Calculated properties

crystal  symmetry  method  result
ScAl₂N₃  R3m, no. 160  r2SCAN+rVV10  energy above competing phases 170 meV/atom
Zr₂MnGa₃  P6₃/mmc, no. 194  r2SCAN  volume 17 Å³ per atom